DFT results

InCr3VTe8 (space group R3m, no. 160) by r2SCAN+rVV10 → magnetic moment 0.77 μ_B/atom
ordered Cd0.5Zn0.5S (space group P-4m2, no. 115), p-type conduction by HSE06 + SOC → 600 K Seebeck coefficient when doped to 1e+18 carriers per cubic centimeter 651 uV/K, 600 K Seebeck coefficient when doped to 1e+19 carriers per cubic centimeter 454 uV/K, 600 K Seebeck coefficient when doped to 1e+20 carriers per cubic centimeter 264 uV/K, 600 K Seebeck coefficient when doped to 1e+21 carriers per cubic centimeter 120 uV/K
Nb2Co2AlBi (space group I-42d, no. 122), at a temperature of 600 K by DFT-r2SCAN → median MFP of heat-carrying phonons 40 nm, median group velocity of heat-carrying phonons 2.8 km s⁻¹, median τ_ph (heat carriers) 12 ps
Ta2W2S7Se (space group P3m1, no. 156) by rVV10 → single-crystal elastic constant C33 54.72 GPa, single-crystal elastic constant C44 15.12 GPa, Voigt-Reuss-Hill Poisson ratio ν_VRH 0.231
KYVCl6 (space group P-31c, no. 163) by r2SCAN+U+rVV10 → Curie point T_c 0.51 K, mean-field ordering temperature 1.0 K, Curie–Weiss temperature 1.0 K, magnon bandwidth W 0.27 meV
VW2B4 (space group Immm, no. 71) by DFT-r2SCAN → single-crystal elastic constant C11 627 GPa, single-crystal elastic constant C12 153 GPa, single-crystal elastic constant C13 208 GPa, single-crystal elastic constant C22 523 GPa, single-crystal elastic constant C23 244 GPa, single-crystal elastic constant C33 589 GPa
C9H6O2 (space group P-1, no. 2) by r2SCAN+rVV10 → mean Bader basin volume V_Bader of C 11.0 Å³, mean Bader basin volume V_Bader of H 5.3 Å³, mean Bader basin volume V_Bader of O 17.1 Å³
AuSc5Se4 (space group I4/m, no. 87) by DFT-r2SCAN → Drude plasma frequency 1.97 eV, RMS Fermi velocity 3.14 ×10⁵ m/s, ρ_0 × λ 42.5 ×10⁻¹⁶ Ω m², minimum unscreened plasma frequency 1.55 eV, largest intraband plasma frequency 2.15 eV, best-axis ρλ 36.6 ×10⁻¹⁶ Ω m²